Simulation summary

formula & symmetry & system & functional & remark & result \\
\hline
Sc$_{2}$CuPd & Fm$\bar{3}$m & cell parameters taken from Sc$_{2}$PtPd & PET-MAD-S 1.6 (machine-learned potential) & - & lowest optical phonon at the zone centre (negative if imaginary) 70.73 cm⁻¹ \\
2H-AlN & - & substitutional zinc on the aluminum site & HSE06 & further charges may be stable & zero phonon line (electron capture at charge 0) 4.67 eV; relaxation energy (electron capture at charge 0) 0.63 eV; mean phonon energy (electron capture at charge 0) 74 meV; lower bound on the Huang Rhys factor (electron capture at charge 0) 8.5; classical barrier to nonradiative capture (electron capture at charge 0) 6.53 eV; emission peak if radiative (electron capture at charge 0) 4.04 eV \\
Li$_{2}$PdIn & F$\bar{4}$3m & - & HSE06 & - & volume 16 Å³/atom \\
KTl3Cl4 & Im-3m & (310) surface & r²SCAN+rVV10 & - & surface energy 0.4 J/m2 \\
Ga2Te2S & Cc & - & r²SCAN+rVV10 & - & hole mass (at 10° from c) 0.21 m_e; hole mass (at 10° from the normal to the bc plane) 1.2 m_e; hole mass (along b) 3.3 m_e \\
film of TiSi on Ga$_{2}$AsP(001) & - & - & r2SCAN & - & interface energy 0.75 J/m² \\
Nb$_{2}$Ta$_{2}$CN$_{3}$ & Pm & - & SevenNet-l3i5 (machine-learned potential) & - & formation energy -0.9 eV/atom \\
Li2O2 & R3m & - & r2SCAN & - & electrons per atom (filled shells, O 2p) 4.7; band centre from the valence band top (filled shells, O 2p) -3.38 eV \\
Cu2HgSnTe4 & I-42m & electrons & HSE06 with spin–orbit coupling & - & Seebeck coefficient at 300 K (doping 1e+18 per cm³) -324 μV/K; Seebeck coefficient at 300 K (doping 1e+19 per cm³) -151 μV/K; Seebeck coefficient at 300 K (doping 1e+20 per cm³) -45 μV/K \\
YNi2Ga3 & P6/mmm & - & r2SCAN & - & unscreened plasma energy of free electrons 5.02 eV; least unscreened plasma energy over polarisations 4.96 eV; lowest plasmon 14.92 eV; sunlight absorbed by an opaque piece 44 %; daylight through a 10 nm film 31 %; width of hyperbolic range 0.00 eV \\
SrZnZr2N4 & Cmcm & at 300 K & r2SCAN & - & frequency below which heat is carried in 100 nm grains (50%) 111 cm-1; frequency below which heat is carried in 100 nm grains (90%) 317 cm-1 \\
MgRuSn$_{2}$ & Cmcm & - & Meep, on r²SCAN & - & contrast of the mask's dense lines 92.1 %; mask's difference in best focus between two pitches 12.6 nm \\
Sc$_{9}$S$_{2}$ & Cmc2$_{1}$ & - & r2SCAN & - & electrons per atom (filled shells, Sc 3d) 1.9; band centre from the Fermi level (filled shells, Sc 3d) -0.98 eV; electrons per atom (filled shells, S 3p) 4.8; band centre from the Fermi level (filled shells, S 3p) -5.28 eV \\
LiAgAsCl$_{6}$ & C2 & - & PBEsol & - & lowest optical phonon at the zone centre (negative if imaginary) 46.98 cm⁻¹ \\
Cs$_{2}$USeBr$_{5}$ & I4mm & - & HSE06 & - & sizes of the largest moments within atomic spheres (U) 1.24 μB; sizes of the largest moments within atomic spheres (Se) 0.14 μB \\
SrY$_{2}$O & R$\bar{3}$m & - & HSE06 & - & calculated band gap 0.0 eV \\
CdGaSbTe (11$\bar{2}$0) & R3m & 4.4 Å thick layer & r2SCAN & - & calculated band gap 1.8 eV \\
Rb2Pa2Te5 & Cmce & - & HSE06 & - & calculated band gap 0.5 eV \\
C8H6ClN & P-1 & - & HSE06+BSE & - & binding energy of the lowest direct exciton 1.764 eV; energy of the lowest bright exciton 3.639 eV; refractive index at 589 nm with excitons 1.858 \\
Nb$_{6}$C$_{5}$(11$\bar{1}$) on top of Te(10$\bar{1}$0) & - & - & r²SCAN+rVV10 & - & shortest distance across 2.74 Å; interface dipole -0.89 eV \\
Bi$_{2}$MgPtO$_{6}$ & P2$_{1}$/c & conduction-band electrons & HSE06 with spin–orbit coupling & - & highest power factor over relaxation time (300 K) 11 ×10¹⁰ W/(m K² s); highest power factor over relaxation time (600 K) 31 ×10¹⁰ W/(m K² s); highest power factor over relaxation time (900 K) 47 ×10¹⁰ W/(m K² s) \\
AlVO$_{4}$ & C2/m & substitutional magnesium on the aluminum site, at the allowed chemical potentials that minimize its formation energy & r²SCAN with HSE06 band edges & - & formation energy with Fermi level at valence band top (charge +1) 2.51 eV; formation energy with Fermi level at valence band top (charge 0) 2.71 eV; formation energy with Fermi level at valence band top (charge -1) 3.46 eV \\
Ag2SiP2 & I-42d & - & HSE06 with spin–orbit coupling & - & undoped conductivity over relaxation time (a, 300 K) 6.9e-06 ×10¹⁸ per Ω m s; undoped conductivity over relaxation time (a, 600 K) 0.0077 ×10¹⁸ per Ω m s; undoped conductivity over relaxation time (a, 900 K) 0.10 ×10¹⁸ per Ω m s; undoped conductivity over relaxation time (c, 300 K) 5.1e-06 ×10¹⁸ per Ω m s; undoped conductivity over relaxation time (c, 600 K) 0.0054 ×10¹⁸ per Ω m s; undoped conductivity over relaxation time (c, 900 K) 0.068 ×10¹⁸ per Ω m s \\
ZrZnIn & P6$_{3}$/mmc & - & r2SCAN & - & volume 19 Å³/atom \\